Computed values

According to r2SCAN meta-GGA, Pb2YSbO6 (P2_1/c) has a unit cell volume of 580.4 Å³, a number of formula units Z of 4 and a volume per atom of 14.51 Å³. According to DFT (PBE), InGaAsBi (R3m) has a unit cell volume (hexagonal axes, Z = 3) of 375.8 Å³. According to AM05+U, LaBiFe2O6 (R32) has a cell volume (hexagonal axes, Z = 3) of 355.4 Å³ and a volume per atom of 11.85 Å³. According to r2SCAN meta-GGA, Fe3CuNi2Ge2 (Fmmm) (remark: doubtful) has a unit-cell volume (32 atoms) of 381.6 Å³ and a volume per atom of 11.92 Å³. At the DFT (PBEsol) level, Ti5Ga3O (P6_3/mcm) shows a volume of the unit cell (18 atoms) of 254.0 Å³. According to DFT (PBEsol), Ag2CuAl9 (P4/mmm) has a conventional cell volume of 190.9 Å³ and a number of atoms in the cell of 12. According to r²SCAN+D4, alpha-molybdic oxide has a cell volume of 201.1 Å³ and a number of atoms in the cell of 16. At the MS2 level, B2 NiAl (Pm-3m) shows a unit-cell volume (Z = 1) of 23.47 Å³ and a volume per atom of 11.74 Å³. According to DFT (PBE), InBP2 (R3m) has a volume of the conventional unit cell (hexagonal axes) of 221.9 Å³ and a number of atoms in the cell of 12. According to HSE06 hybrid DFT, Li3Fe2(P2O7)2 (P1) has a unit cell volume (Z = 1) of 269.6 Å³. According to HSE06 hybrid DFT, rosiaite-type strontium metaantimonate has a unit cell volume of 130.6 Å³ and a number of formula units Z of 1. At the r2SCAN meta-GGA level, CaGaAlSe4 (Cmcm) shows a volume of the unit cell (Z = 4) of 738.0 Å³ and a volume per atom of 26.36 Å³. According to HSE06 hybrid DFT, Al4BNP4 (R3m) has a unit cell volume (hexagonal axes) of 494.3 Å³ and a number of formula units Z of 3. According to r2SCAN meta-GGA, K2Pd2PtTe4 (C2/m) has a unit cell volume (Z = 2) of 560.6 Å³. At the rVV10 level, MnGeBr4 (C2/m) shows a unit cell volume (Z = 2) of 341.7 Å³ and a volume per atom of 28.48 Å³. At the r²SCANh level, SnGeSe2 (P213) shows a volume of the unit cell of 1724 Å³ and a number of formula units Z of 16. At the DFT-LDA level, Ge2Si3C3 (Pm) shows a unit cell volume of 100.7 Å³ and a number of formula units Z of 1. At the EAM (force field) level, L12 FeCu3 (Pm-3m) (remark: not the ground state) shows a volume of the unit cell of 47.71 Å³ and a number of atoms in the cell of 4. At the r²SCAN+rVV10 level, cubic potassium tetrahydroborate (F-43m) shows a conventional cell volume of 282.7 Å³, a number of formula units Z of 4 and a volume per atom of 11.78 Å³. At the r2SCAN meta-GGA level, Ta2NbIr (P4_2/mmc) shows a cell volume (8 atoms) of 136.1 Å³ and a volume per atom of 17.01 Å³. According to SevenNet-l3i5+D3(BJ) (machine-learned potential), In4Te2SeS (P3m1) has a volume of the unit cell (8 atoms) of 255.6 Å³. According to DFT (PBEsol), Tl3Ag (Fm-3m) has a cell volume of 406.4 Å³ and a number of atoms in the cell of 16. According to PET-MAD-S 1.6 (machine-learned potential), LiAlS2 (lithium aluminum disulfide) (R-3m) has a cell volume V (hexagonal axes) of 232.8 Å³ and a number of formula units Z of 3. According to r²SCAN+D3(BJ), C10H10Cl4N2Pt (C2/m) has a unit cell volume (54 atoms) of 617.5 Å³. At the BEEF-vdW level, Ge2P2Te5 (P-3m1) shows a cell volume V (Z = 1) of 249.1 Å³ and a volume per atom of 27.68 Å³. At the r²SCAN+rVV10 level, AgCuHgGeTe4 (I-4) shows a cell volume V of 477.3 Å³ and a number of atoms in the cell of 16. According to DFT (PBEsol), BaSrCa2I8 (Immm) has a conventional cell volume of 1098 Å³, a number of atoms in the cell of 24 and a volume per atom of 45.74 Å³. At the DFT (PBEsol) level, Sc9Al3SO2 (P-3m1) shows a cell volume V (15 atoms) of 266.7 Å³ and a volume per atom of 17.78 Å³. According to AM05, GaAlO2 (R-3m) has a unit-cell volume (hexagonal axes) of 124.5 Å³, a number of formula units Z of 3 and a volume per atom of 10.38 Å³. According to PET-OMat-S+D3(BJ) (machine-learned potential), Mg5S3SeTe (Imm2) has a volume of the conventional unit cell (20 atoms) of 496.7 Å³ and a volume per atom of 24.84 Å³. At the DFT (PBEsol) level, TiTa2W3 (P2/m) shows a unit cell volume of 97.41 Å³ and a number of formula units Z of 1. According to r2SCAN meta-GGA, CdH2F4 (Fddd) has a conventional cell volume of 574.1 Å³ and a number of formula units Z of 8.